* tetragonal PdAgSn4 (space group P4/mmm): PBEsol unit cell volume 141.2 Å³, number of atoms in the cell 6
* monoclinic Cu16Zn8HfSi7S32 (space group Cm): r2SCANh conventional cell volume (Z = 2) 2330 Å³
* trigonal Te (space group P3121): revPBE+D3(BJ) volume of the unit cell 92.60 Å³, number of atoms in the cell 3, volume per atom 30.87 Å³
* Mg2Cd2ZnSe5 (space group Imm2): r2SCAN unit-cell volume 530.4 Å³, number of formula units Z 2
* orthorhombic FeCoMnNi (space group Pmmm): PBEsol (remark: not the ground state) volume of the conventional unit cell 41.50 Å³, number of formula units Z 1
* rhombohedral Ba4Ta2WO12 (space group R3m): r2SCAN unit cell volume (hexagonal axes) 815.1 Å³, number of formula units Z 3
* Rb2NaInI4 (space group P2/m): vdW-DF3-opt2 unit-cell volume 343.1 Å³, number of formula units Z 1, volume per atom 42.89 Å³
* Y2InSi2 (space group Pbam): r2SCAN cell volume V 440.0 Å³, number of formula units Z 4
* trigonal SbSeCl (space group P3m1): rev-vdW-DF2 conventional cell volume 83.99 Å³, number of atoms in the cell 3
* LiScZrO4 (space group Pca21): r2SCAN conventional cell volume (Z = 4) 327.9 Å³
* HfZrN (space group Pm): PBEsol cell volume V 184.5 Å³, number of formula units Z 4
* cubic Mo (space group Pm-3n): r2SCAN conventional cell volume (8 atoms) 127.1 Å³, volume per atom 15.89 Å³
* Na4CuAgAs2 (space group C2/m): r2SCAN+rVV10 unit-cell volume (16 atoms) 338.7 Å³
* monoclinic NiAg3Al (space group Cm): r2SCAN unit cell volume 155.3 Å³, number of formula units Z 2, volume per atom 15.53 Å³
* NbCu (space group R-3m): PBE volume of the conventional unit cell (hexagonal axes) 93.34 Å³, number of atoms in the cell 6, volume per atom 15.56 Å³
* cubic Cs2ZnGeCl6 (space group Fm-3m): PBEsol+D3(BJ) unit cell volume 1016 Å³, number of atoms in the cell 40
* cubic NiAuTe (space group F-43m): r2SCAN unit cell volume (Z = 4) 228.1 Å³
* rhombohedral CaNi12B6 (space group R-3m): PBE volume of the conventional unit cell (hexagonal axes, 57 atoms) 577.4 Å³, volume per atom 10.13 Å³
* orthorhombic YScNi2Zn (space group Imm2): PBEsol cell volume 165.5 Å³, number of atoms in the cell 10, volume per atom 16.55 Å³
* rhombohedral KYTe2 (space group R-3m): r2SCAN+SOC cell volume (hexagonal axes) 428.4 Å³, number of formula units Z 3
* orthorhombic Cr3WSi8 (space group C222): SevenNet-l3i5 (machine-learned potential) unit cell volume 299.3 Å³, number of atoms in the cell 24
* tetragonal CsK2OCl (space group P4/mbm): SCAN0 volume of the conventional unit cell 293.1 Å³, number of atoms in the cell 10
* Mg2GeSe4 (space group Fd-3m): CAM-B3LYP conventional cell volume (Z = 8) 1279 Å³
* hexagonal VRuP (space group P-62m): r2SCAN unit cell volume (9 atoms) 119.0 Å³, volume per atom 13.22 Å³